PET-OMat-S (machine-learned potential) gives AgGaSn2 (space group P4/mmm) a unit cell volume of 91.99 Å³, a number of atoms in the cell of 4 and a volume per atom of 23.00 Å³.
MACE-MPA-0 (machine-learned potential) predicts that ZnCdSe4 (space group P21/c) has a cell volume (12 atoms) of 285.4 Å³.
r2SCAN+rVV10 predicts that SbTeS3 (space group P21/m) has a volume of the conventional unit cell of 251.4 Å³, a number of atoms in the cell of 10 and a volume per atom of 25.14 Å³.
r2SCAN+rVV10 predicts that Ag2ZnSeBr2 (space group Cmc21) has a cell volume V of 636.0 Å³ and a number of formula units Z of 4.
MACE-MPA-0 (machine-learned potential) predicts that MnZnO2 (space group P3m1) (remark: not the ground state) has a volume of the unit cell of 105.9 Å³ and a number of formula units Z of 2.
r²SCAN predicts that Cu3PtCo4O8 (space group R-3m) has a unit-cell volume (hexagonal axes, Z = 3) of 476.4 Å³.
r2SCAN+rVV10 gives VTeO4F (space group P21) a unit cell volume of 188.2 Å³ and a number of formula units Z of 2.
HSE predicts that CdPo (space group F-43m) has a unit cell volume (Z = 4) of 308.3 Å³ and a volume per atom of 38.54 Å³.
r²SCAN predicts that BaNiCrS3 (space group Cmcm) has a unit-cell volume of 478.8 Å³ and a number of formula units Z of 4.
PET-MAD-S 1.6+D3(BJ) (machine-learned potential) gives Bi4S3Te3 (space group R3m) a volume of the conventional unit cell (hexagonal axes, 30 atoms) of 901.6 Å³.
r²SCAN gives Cs2PaMo3O12 (space group R-3m) a volume of the conventional unit cell (hexagonal axes, 54 atoms) of 884.5 Å³ and a volume per atom of 16.38 Å³.
GGA-PBEsol predicts that GaAlSe3 (space group Cm) has a cell volume V of 441.0 Å³ and a number of atoms in the cell of 20.
GGA-PBEsol predicts that Ba2ZrTiO6 (space group Fm-3m) has a conventional cell volume (40 atoms) of 544.6 Å³ and a volume per atom of 13.61 Å³.
GGA-PBE gives MnFe2S4 (space group I-4) a conventional cell volume (14 atoms) of 291.6 Å³.
MACE-MPA-0 (machine-learned potential) gives Pd2Ge (space group P63/mmc) a volume of the unit cell (Z = 2) of 92.26 Å³.
r2SCAN+rVV10 predicts that LaRhC2 (space group P41) has a volume of the conventional unit cell (Z = 4) of 240.5 Å³.
PET-OMat-S (machine-learned potential) predicts that RuPtPdNi (space group Pmmm) has a conventional cell volume (4 atoms) of 55.69 Å³.
PET-OMAD-S (machine-learned potential) gives Ge3S2Se (space group P-3m1) a unit cell volume of 237.8 Å³ and a number of formula units Z of 2.
r2SCAN+rVV10 gives TlBaSe2 (space group I-42m) a volume of the unit cell of 478.6 Å³, a number of formula units Z of 4 and a volume per atom of 29.91 Å³.
DFT-LDA predicts that Li3Ti3Ir3Sn2Si (space group Imm2) has a cell volume V (24 atoms) of 340.2 Å³.
r2SCANh predicts that AgCu15Ga16Te16S16 (space group P1) has a unit cell volume (Z = 1) of 1457 Å³.
rSCAN gives KPdF3 (space group Pm-3m) a unit cell volume of 76.52 Å³, a number of formula units Z of 1 and a volume per atom of 15.30 Å³.
GFN1-xTB (tight binding) predicts that Ag8Cd (space group I4/mmm) has a volume of the unit cell of 337.7 Å³, a number of atoms in the cell of 18 and a volume per atom of 18.76 Å³.
r²SCAN predicts that ZnRh2O4 spinel has a unit-cell volume of 618.8 Å³ and a number of formula units Z of 8.
r²SCAN gives powellite (CaMoO4) a unit cell volume of 310.9 Å³ and a number of formula units Z of 4.
r²SCAN predicts that CoSe2 (space group Pbca) has a conventional cell volume of 413.0 Å³ and a number of atoms in the cell of 24.
HSE12s predicts that BiAg2GaS4 (space group I-4) has a cell volume V (16 atoms) of 400.8 Å³.
r²SCAN predicts that CsNa2As (space group Fm-3m) has a unit cell volume (16 atoms) of 456.2 Å³.
r2SCAN+U gives LiFeNbO4 (space group Cm) a unit cell volume (Z = 2) of 156.2 Å³.
GGA-PBEsol predicts that PrGaSe2 (space group Pm) has a volume of the unit cell (4 atoms) of 90.66 Å³ and a volume per atom of 22.66 Å³.
r²SCAN gives D023 MnPd3 a cell volume of 237.8 Å³, a number of atoms in the cell of 16 and a volume per atom of 14.86 Å³.
GGA-PBEsol predicts that Cs2PbZnF6 (space group Fm-3m) has a conventional cell volume (Z = 4) of 720.0 Å³.